Computed values

Calculations on RbNaCdO2 (C2/c, #15) with HSE06 yield a calculated E_gap of 2.57 eV.
With r2SCAN, we obtain for Sr2TeS (R-3m) a calculated E_gap of 2.07 eV.
Calculations on rock-salt CaSe (Fm-3m) (at 4 GPa) with HSE06 yield a calculated E_gap of 2.73 eV. Measurements on CaSe (NaCl type, Fm-3m) at ambient pressure find a band gap of 3.85 eV (single crystal, 2 K, indirect, X conduction band to Gamma valence band).
Calculations on BaZrF6 (Cmme, #67) with HSE06 yield a calculated E_gap of 8.83 eV.